DFT results

[r2SCAN] zinc fluorogermanate (space group P-31c, trigonal): ab-plane hole mass = 15 m_0, hole effective mass along c = 7.0 m_0
[r2SCAN+rVV10 with HSE06 band edges] BaHCl(001)/Sr3SiO(010) heterointerface: valence band step from the substrate to the film = -4.40 eV, conduction band step from the substrate to the film = -0.65 eV